{"formula": "Mn2Li7O9", "sg": "Cm", "xc": "r²SCAN+U", "magnetic moment [μB per formula unit]": 3.00}
{"formula": "CoAg3F6", "sg": "P21/c", "xc": "r²SCAN+U", "net moment per formula unit [μB]": 0.00}
{"formula": "PbCaO3", "sg": "Cmcm", "xc": "r²SCAN", "magnetic moment [μB per formula unit]": 0.00}
{"formula": "CuPt4CoRu2", "sg": "P4/mmm", "xc": "PBEsol", "remark": "another spin order may be lower", "total spin moment [μB per formula unit]": 3.79}
{"formula": "GaNi2Mg", "sg": "Fm-3m", "xc": "r²SCAN", "net moment [μB/formula unit]": 0.00}
{"formula": "Mg9Zn2O11HF", "sg": "P21/m", "xc": "r²SCAN+rVV10", "total spin moment per formula unit [μB]": 0.00}
{"formula": "Ga3Fe7", "sg": "C2/m", "xc": "PBEsol", "total magnetic moment [μB/formula unit]": 15.29}
{"formula": "NbAlInSe5", "sg": "P63mc", "xc": "r²SCAN+rVV10", "remark": "the magnetic order is undecided", "net magnetic moment [μB per formula unit]": 1.00}
{"formula": "Sr2CaB2O6", "sg": "C2/m", "xc": "HSE06", "total magnetic moment per formula unit [μB]": 0.00}
{"formula": "NaCl-type TbAs", "xc": "r²SCAN+rVV10", "remark": "4f moments left out", "net moment per formula unit [μB]": 0.00}
{"formula": "Pb2(SeO4)F2", "sg": "C2/c", "xc": "r²SCAN+rVV10", "magnetic moment [μB per formula unit]": 0.00}
{"formula": "Pd3Si", "sg": "I4/mcm", "xc": "r²SCAN", "magnetic moment [μB/formula unit]": 0.00}
{"formula": "Re2Bi4O13", "sg": "P21", "xc": "vdW-DF-cx", "total magnetic moment per formula unit [μB]": 0.00}
{"formula": "NbCuNaKOTe3", "sg": "P21/c", "xc": "r²SCAN", "magnetic moment [μB per formula unit]": 0.00}
{"formula": "Ti4Ni7MgO16", "sg": "R-3m", "xc": "HSE06", "remark": "the magnetic order is undecided", "total magnetic moment [μB/formula unit]": 14.0}
{"formula": "IrFeSi", "sg": "Pnma", "xc": "r²SCAN", "total magnetic moment [μB per formula unit]": 3.02}
{"formula": "Pd4Ni3H2", "sg": "I-4m2", "xc": "r²SCAN", "total magnetic moment [μB per formula unit]": 0.60}
{"formula": "Ni5Ir", "sg": "Amm2", "xc": "r²SCAN", "total spin moment [μB per formula unit]": 4.52}
{"formula": "MnPdCoFe", "sg": "Pmmm", "xc": "PBE", "remark": "another spin order may be lower", "total spin moment per formula unit [μB]": 7.18}
{"formula": "calcite-type FeBO3", "xc": "revPBE", "remark": "in its own antiferromagnetic order", "total magnetic moment per formula unit [Bohr magnetons]": 0.00}
{"formula": "V3Os2Be2", "sg": "Cmm2", "xc": "r²SCAN", "total magnetic moment [μB per formula unit]": 0.00}
{"formula": "PtMn3", "sg": "Pm-3m", "xc": "HSE06", "total magnetic moment per formula unit [Bohr magnetons]": 11.66}
{"formula": "AlCo2O4 spinel", "xc": "HSE03", "remark": "another spin order may be lower", "magnetic moment [μB/formula unit]": 7.0}
{"formula": "In2CuSi2N5", "sg": "Cmc21", "xc": "r²SCAN", "net moment [μB/formula unit]": 0.00}